Calculated properties

Within r2SCAN+rVV10, monoclinic Sn4AgSe6 (space group Cm, No. 8) is found to have a cell volume (Z = 2) of 566.9 Å³. hexagonal MoLa6Sb2 (space group P-62m, No. 189) was studied in r2SCAN, where its cell volume equals 289.2 Å³ and its number of formula units Z equals 1. Within MACE-MPA-0 (machine-learned potential), trigonal SnO2 (space group P3121, No. 152) is found to have a cell volume of 174.2 Å³, a number of atoms in the cell of 9 and a volume per atom of 19.35 Å³. Na2Mg2PAs (space group P4mm) was studied in PET-OMAD-S (machine-learned potential), where its cell volume equals 132.0 Å³ and its number of formula units Z equals 1. Within rev-vdW-DF2, monoclinic Sn2GePb (space group Pm, No. 6) is found to have a cell volume (12 atoms) of 413.1 Å³. Within B3LYP, Ti3SnO8 (space group Immm) is found to have a cell volume (24 atoms) of 264.0 Å³. monoclinic Pt2MgSi (space group P21, No. 4) was studied in r2SCAN, where its cell volume (8 atoms) equals 122.7 Å³ and its volume per atom equals 15.34 Å³. Within PBE, hexagonal InPtEr (space group P-62m, No. 189) is found to have a cell volume of 194.7 Å³, a number of formula units Z of 3 and a volume per atom of 21.63 Å³. tetragonal Bi2O2Se (space group I4/mmm, No. 139) was studied in WC, where its cell volume (Z = 2) equals 182.3 Å³ and its volume per atom equals 18.23 Å³. Within PET-OMAD-S (machine-learned potential), rhombohedral ZnCd4Mg2Se7 (space group R3m, No. 160) is found to have a cell volume (hexagonal axes, 42 atoms) of 1123 Å³. Within r2SCAN+rVV10, Hf2Si3Bi2 (space group P21/m) is found to have a cell volume of 1184 Å³ and a number of atoms in the cell of 56. Within HSE06, K2NiF4-type SnBa2O4 is found to have a cell volume (14 atoms) of 228.9 Å³ and a volume per atom of 16.35 Å³. tetragonal HgLi2SiTe4 (space group I-42m, No. 121) was studied in r2SCAN, where its cell volume (Z = 2) equals 489.1 Å³. Within r2SCAN, Mg4Pd2Sn3 (space group C2/m) is found to have a cell volume of 369.5 Å³ and a number of atoms in the cell of 18. Within PBEsol, CdI2-type HfTe2 is found to have a cell volume of 86.37 Å³ and a number of atoms in the cell of 3. LuCoIn5 (space group P4/mmm) was studied in AM05, where its cell volume (Z = 1) equals 147.2 Å³. Within HSE06, monoclinic SnHfZn2Mg2O8 (space group C2/m, No. 12) is found to have a cell volume (Z = 2) of 324.7 Å³. Within HSE06, monoclinic K3SiTe3 (space group C2/m, No. 12) is found to have a cell volume of 1069 Å³, a number of formula units Z of 4 and a volume per atom of 38.17 Å³. Within PBEsol, cubic AgWK2F6 (space group Fm-3m, No. 225) is found to have a cell volume of 695.3 Å³, a number of atoms in the cell of 40 and a volume per atom of 17.38 Å³. Within PET-OMat-S (machine-learned potential), tetragonal Zn5Ir4 (space group I4/mmm, No. 139) is found to have a cell volume (Z = 2) of 258.4 Å³. Within r2SCAN, orthorhombic CuCs2SbSe4 (space group Fddd, No. 70) is found to have a cell volume (Z = 8) of 2248 Å³. monoclinic SrSiP2O8 (space group C2/m, No. 12) was studied in r2SCAN, where its cell volume equals 279.8 Å³, its number of formula units Z equals 2 and its volume per atom equals 11.66 Å³. Within r2SCAN, orthorhombic Ta2Ni4O9 (space group Pbcn, No. 60) is found to have a cell volume of 631.2 Å³ and a number of formula units Z of 4. Within rev-vdW-DF2, orthorhombic Sn2SSe (space group Amm2, No. 38) is found to have a cell volume (8 atoms) of 203.7 Å³ and a volume per atom of 25.46 Å³.